Computed values

Ru2Ir7C (P-6m2) | DFT (r2SCAN) | cell volume (10 atoms) 132.4 Å³
TaW3S7Te (P3m1) | rVV10 | volume of the conventional unit cell 238.0 Å³ | number of formula units Z 1
D024 TiPd3 (P63/mmc) | r2SCAN+rVV10 | unit cell volume (Z = 4) 233.4 Å³
Sr3Y2O6 (I4/mmm) | SevenNet-0 (machine-learned potential) | unit cell volume 388.5 Å³ | number of atoms in the cell 22
H2I3 (Fdd2) | r2SCAN+D3(BJ) | volume of the unit cell (Z = 8) 1198 Å³
LaMn2Si2 (I4/mmm) | SevenNet-0 (machine-learned potential) | unit-cell volume 171.2 Å³ | number of atoms in the cell 10 | volume per atom 17.12 Å³
Ba2TeCl2 (Pnma) | DFT (r2SCAN) | volume of the conventional unit cell (Z = 4) 734.6 Å³
YPtCuSn2 (I-4m2) | DFT (r2SCAN) | volume of the conventional unit cell (10 atoms) 213.1 Å³ | volume per atom 21.31 Å³
Ir6GaAl5 (Cmmm) | DFT (PBEsol) | unit cell volume (24 atoms) 322.1 Å³
Sr2Ir2InSi (P4mm) | r2SCAN+SOC | cell volume V (6 atoms) 146.1 Å³
TiAl3Cu12 (Fmm2) | PET-MAD-S 1.6 (machine-learned potential) | unit cell volume (Z = 4) 780.0 Å³ | volume per atom 12.19 Å³
BaAuAgSn2 (F222) | PET-OMat-S (machine-learned potential) | unit cell volume 553.1 Å³ | number of atoms in the cell 20